First-principles data

CsMnO2 (space group I41/amd, no. 141) was studied in r²SCAN+U, where its volume of the unit cell (Z = 4) equals 319.8 Å³ and its volume per atom equals 19.99 Å³.
ZrNbCN (space group Pmma, no. 51) was studied in DFT-r2SCAN, where its volume of the unit cell (Z = 2) equals 93.32 Å³.
InAl3TeSe3 (space group Cm) was studied in rVV10, where its volume of the unit cell equals 456.6 Å³ and its number of atoms in the cell equals 16.
Pd6AgAu3Sn2 (space group Cm, no. 8) was studied in WC, where its volume of the unit cell equals 394.0 Å³ and its number of atoms in the cell equals 24.
Mn3Ge (space group Pm-3m, no. 221) was studied in DFT (LDA), where its volume of the unit cell equals 45.10 Å³ and its number of atoms in the cell equals 4.
Ti3ZrBi2P2 (space group P-6m2) was studied in DFT-HSE06, where its volume of the unit cell equals 307.2 Å³ and its number of formula units Z equals 2.
Within DFT-HSE06, Ba3La(CN2)2F5 (space group Cm, no. 8) is found to have a volume of the unit cell of 487.2 Å³, a number of atoms in the cell of 30 and a volume per atom of 16.24 Å³.
Within B1WC, In3Al3P2Sb4 (space group P3m1, no. 156) is found to have a volume of the unit cell (Z = 1) of 339.5 Å³ and a volume per atom of 28.29 Å³.
Within PW91, C15 MgZn2 (space group Fd-3m, no. 227) is found to have a volume of the unit cell of 387.2 Å³ and a number of atoms in the cell of 24.
Within r²SCAN+rVV10, Sr2CdAs2 (space group Cmc21, no. 36) is found to have a volume of the unit cell (Z = 4) of 570.4 Å³.
B2 YZn (space group Pm-3m) was studied in PW91, where its volume of the unit cell equals 44.96 Å³ and its number of formula units Z equals 1.
TiNbC2 (space group R3m, no. 160) was studied in DFT-PBEsol, where its volume of the unit cell (hexagonal axes) equals 128.5 Å³, its number of formula units Z equals 3 and its volume per atom equals 10.71 Å³.
Within DFT-r2SCAN, Mo5Ni (space group C2/m) is found to have a volume of the unit cell of 179.9 Å³ and a number of formula units Z of 2.
Within SevenNet-l3i5 (machine-learned potential), LaAu2GeSi (space group I4mm, no. 107) is found to have a volume of the unit cell of 207.4 Å³ and a number of formula units Z of 2.
RbTbS2 (space group R-3m) was studied in MACE-MPA-0+D3(BJ) (machine-learned potential), where its volume of the unit cell (hexagonal axes) equals 323.2 Å³ and its number of atoms in the cell equals 12.
Within PET-MAD-S 1.6 (machine-learned potential), WTi2V2C5 (space group R3m, no. 160) is found to have a volume of the unit cell (hexagonal axes, Z = 3) of 292.4 Å³.